[r2SCAN+rVV10] ordered Cs₀.₅K₀.₅NaS [P4mm]: energy above hull = 25 meV/atom, cohesive energy = 2.98 eV/atom, density = 2.81 g/cm³
[r²SCAN] Mg₂Ir₃Ge [R-3m]: density = 12 g/cm³
[r2SCAN+rVV10] BaAu₂SiS₄ [I222]: field gradient Vzz (Ba) = -7.94 ×10²¹ V/m², field gradient's asymmetry (Ba) = 0.69, quadrupole coupling size (Ba) = 45.3 MHz, highest NQR line (Ba) = 24.4 MHz, field gradient Vzz (Si) = -0.123 ×10²¹ V/m²
[r²SCAN] SrCuBiSe₃ [P2₁/m]: volume = 26.6 Å³ per atom
[r²SCAN] CaPtSn₂ [Cmcm]: plasma frequency = 4.57 eV, rms Fermi velocity = 8.00 ×10⁵ m/s, resistivity times mean free path = 19.7 ×10⁻¹⁶ Ω m², lowest plasma frequency = 4.35 eV, highest plasma frequency = 4.93 eV, resistivity times mean free path along best axis = 16.2 ×10⁻¹⁶ Ω m²
[r²SCAN] Sc3FeAl3Ge2 [P-62m] (remark: The state that began with all its spins parallel has lost its moments, and lies 52 meV per spin above this order in r2SCAN, which is far less than parallel spins do in the model. So its spins don't follow the model, and none of these values can be relied on): mean field temperature = 485 K, Curie Weiss temperature = -570 K, magnon bandwidth = 152 meV, fastest magnon speed = 91 km/s
[r²SCAN] zinc blende magnesium monosulfide, at T = 300 K: lattice thermal conductivity = 43 W/(m K), isotopically pure lattice thermal conductivity = 46 W/(m K), lattice thermal conductivity in 100 nm grains = 22 W/(m K), lattice thermal diffusivity = 27 mm²/s, isochoric heat capacity = 1.60 MJ/(m³ K), heat capacity weighted anharmonic linewidth percent of frequency = 0.63
[r²SCAN] Ag₇Zn₃Ga₂ [Fmmm]: plasma frequency = 7.21 eV, rms Fermi velocity = 11.0 ×10⁵ m/s, resistivity times mean free path = 10.9 ×10⁻¹⁶ Ω m², lowest plasma frequency = 6.98 eV, highest plasma frequency = 7.38 eV, resistivity times mean free path along best axis = 10.6 ×10⁻¹⁶ Ω m²
[HSE06] LaCu₂Ga₂ [I4/mmm]: lowest optical phonon at the zone centre (negative if imaginary) = 44.82 cm⁻¹
[r2SCAN+U] Li₂CoGaF₈ [Cmmm]: electrons per atom (filled shells, F 2p) = 5.7, band centre from the valence band top (filled shells, F 2p) = -1.94 eV
[r2SCAN+U] Li₆Ce₄F₁₉ [I23]: mean Bader basin volume (Li) = 2.9 Å³, mean Bader basin volume (Ce) = 15.5 Å³, mean Bader basin volume (F) = 12.7 Å³
[r²SCAN] BiSc6S3 [P21/m], (100) surface, ending in Bi over Sc: surface energy = 0.76 J/m²
[r²SCAN] Na2ZnBe2O4 [C2/m]: hole mass (along b) = 0.60 m_e, hole mass (at 19° from [10−1]) = 11 m_e, hole mass (at 21° from [101]) = 26 m_e
[r²SCAN] Sc₂Ru₃In [Cmmm], (100) slab, film thickness 8.8 Å: mean distance to the nearest neighbour = 2.720 Å, distance between the film's outermost nuclei = 6.861 Å, shortest distance between two atoms = 2.684 Å
[HSE06] MgZrPd₂ [P6₃/mmc]: lowest optical phonon at the zone centre (negative if imaginary) = 66.30 cm⁻¹
[r2SCAN + SOC] CuAuAl₂Te₄ [I-4], electron transport: Seebeck coefficient at 300 K (doping 1e+18 per cm³) = -223 μV/K, Seebeck coefficient at 300 K (doping 1e+19 per cm³) = -78 μV/K, Seebeck coefficient at 300 K (doping 1e+20 per cm³) = -71 μV/K